{"formula": "Sc3YAs3S", "sg": "#38", "xc": "r2SCAN", "mean interatomic distance between yttrium and its 6 nearest neighbouring atoms [Å]": 2.808}